| formula | symmetry | system | theory | remark | result |
|---|---|---|---|---|---|
| Ca2InTaO6 | P21/c | at 600 K | r²SCAN | - | κ_lat 2.8 W/m·K; phonon thermal conductivity of the isotopically pure crystal 2.8 W/m·K; lattice thermal conductivity κ_L for 100 nm grains 2.4 W/m·K; phononic thermal diffusivity 0.89 mm²/s; volumetric specific heat at constant volume 3.11 MJ/(m³ K); heat-capacity-weighted mean anharmonic linewidth relative to frequency (%) 5.7 |
| In0.625Al0.1875Ga0.1875As0.9375P0.0625/GaSb, pseudomorphic on GaSb(001) | - | - | HSE06 with spin–orbit coupling | - | band offset CBM(second layer) − CBM(first layer) 0.617 eV; band offset VBM(first layer) − VBM(second layer) -0.560 eV; theoretical energy gap of the first layer 0.533 eV; theoretical energy gap of the second layer 0.589 eV |
| orthorhombic Ra2La3Cu2AmO10 | Amm2 | - | r²SCAN+U | - | formation energy relative to the convex hull 54 meV per atom; D_calc 8.41 g/cc; DFT+SOC formation energy -2.855 eV/atom |
| tetragonal Ag5Au2 | I4/mmm | - | HSE06 | doubtful: the k-mesh, or the interpolation on it, may be too coarse | density of states within about 0.2 eV of the Fermi energy 0.188 states/eV per atom |
| monoclinic Cu2CdSnTeSe3 | Cm | hydrogen interstitial | r²SCAN+rVV10 with HSE06 band edges | further charges may be stable | ε(−1/+1) − E_v 0.58 eV; E_c − ε(−1/+1) 0.02 eV |
| trigonal ZrCl | P-3m1 | - | r²SCAN+rVV10 | - | geometric thickness of one layer (without vdW radii) 6.10 Å; monolayer strain on release from the crystal 0.0 %; interlayer distance in the bulk crystal 9.19 Å; shortest interatomic distance between layers 3.64 Å |
| triclinic BiTe2Br4 | P-1 | - | r²SCAN+rVV10 | - | C11 21.9 GPa; C12 11.9 GPa; C13 15.7 GPa; C22 24.0 GPa; C23 15.3 GPa; C33 27.1 GPa |
| La4CO3 | P2/c | - | r²SCAN | - | EFG V_zz (C) -0.03 ×10²¹ V/m² |
| rhombohedral Na3WO3F3 | R3 | - | LDA | - | theoretical band gap E_g 4.49 eV |
| monoclinic K3Pb2NpSe6 | C2/m | - | r²SCAN+rVV10 | - | Bader partial charge averaged over K sites 0.80 e; Bader partial charge averaged over Pb sites 0.97 e; Bader partial charge averaged over Np sites 1.91 e; Bader partial charge averaged over Se sites -1.04 e |
| tetragonal Sr2Ni4InAs3 | P-4m2 | - | r²SCAN | - | closest Ni–As contact distance 2.39 Å; closest Ni–In contact distance 2.53 Å; closest Sr–Ni contact distance 3.18 Å |
| monoclinic Ti3MoAl4 | C2/m | - | r²SCAN+SOC | - | density of states within about 0.2 eV of the Fermi energy 0.669 states/eV per atom |